Computed values

| formula | space group | method | result |
|---|---|---|---|
| orthorhombic O5PaU | No. 46 | r2SCAN+rVV10 | volume of the conventional unit cell 338.2 Å³; number of atoms in the cell 28 |
| tetragonal GaSe4Y5 | No. 87 | r2SCAN | unit-cell volume (20 atoms) 489.0 Å³; volume per atom 24.45 Å³ |
| monoclinic Ag2Br4Cl2Hf | No. 12 | SevenNet-l3i5 (machine-learned potential) | cell volume 579.6 Å³; number of atoms in the cell 18 |
| tetragonal Au4Pd4Pt | No. 139 | PBEsol | volume of the conventional unit cell (18 atoms) 281.2 Å³ |
| monoclinic As3K5Rb4 | No. 12 | r2SCAN+rVV10 | volume of the unit cell (24 atoms) 991.9 Å³ |
| monoclinic B2BaNa2O6Sr | No. 8 | r2SCAN | conventional cell volume 308.4 Å³; number of atoms in the cell 24; volume per atom 12.85 Å³ |
| cubic PtTi | No. 198 | EAM (force field) | cell volume V (8 atoms) 133.0 Å³ |
| orthorhombic B2EuIr2 | No. 70 | PBE+U | unit cell volume (40 atoms) 616.0 Å³ |
| rhombohedral HgSe2Zn | No. 160 | MACE-MPA-0+D3(BJ) (machine-learned potential) | unit cell volume (hexagonal axes) 312.1 Å³; number of atoms in the cell 12; volume per atom 26.01 Å³ |
| orthorhombic Hg3MgS2Se2 | No. 38 | PBEsol | unit cell volume (16 atoms) 423.7 Å³ |
| rhombohedral BiGeScTe4 | No. 160 | rev-vdW-DF2 | unit cell volume (hexagonal axes, Z = 3) 641.6 Å³ |
| Pd3SnH | Pm-3m | r2SCAN+rVV10 | volume of the unit cell (Z = 1) 65.90 Å³ |
| cubic Fe5W3 | No. 229 | EAM (force field) | volume of the unit cell (Z = 2) 207.8 Å³ |
| CsScTe2 | Ama2 | PET-OMAD-S (machine-learned potential) | cell volume 767.1 Å³; number of atoms in the cell 16; volume per atom 47.94 Å³ |
| monoclinic Bi3Rh4Sb | No. 6 | r2SCAN | unit cell volume 160.5 Å³; number of formula units Z 1 |
| monoclinic S3SeSr6Te2 | No. 5 | r2SCAN | unit cell volume 754.7 Å³; number of formula units Z 2; volume per atom 31.45 Å³ |